{"compound": "InAsO2", "space_group": "R-3m", "system": "on the lattice of InScO2", "method": "PBEsol", "frequency of the lowest Γ-point optical mode (negative values denote imaginary frequencies) [cm^-1]": 95.21}
{"compound": "hexagonal-diamond Ge", "space_group": "P63/mmc", "system": "Br substituting for Ge, 1 in 48", "method": "r2SCAN", "substitutional energy [eV]": 2.53}
{"compound": "As2BaMg", "space_group": "Fmm2", "method": "r2SCAN+rVV10", "remark": "has imaginary modes", "frequency of the most unstable phonon mode [cm^-1]": -118}
{"compound": "Bi6O19Sr4", "space_group": "I23", "system": "hole carriers", "method": "r2SCAN+SOC", "remark": "The undoped crystal's own electrons and holes change the coefficient by 10 μV/K or more up to 10¹⁹ per cm³ at 600 K and up to 10²⁰ at 900 K, and the second set's often at heavier doping and lower temperature too. Those values, of which some even have their sign reversed, hang on the gap, and on giving electrons and holes the same relaxation time. r2SCAN usually makes a gap too narrow. HSE06 gives these bands a gap of 1.57 eV; The holes are so heavy that they may hop rather than move in bands, which the calculation assumes", "maximum PF/τ at 300 K [×10¹⁰ W/(m K² s)]": 2.9, "maximum PF/τ at 600 K [×10¹⁰ W/(m K² s)]": 1.5, "maximum PF/τ at 900 K [×10¹⁰ W/(m K² s)]": 0.99}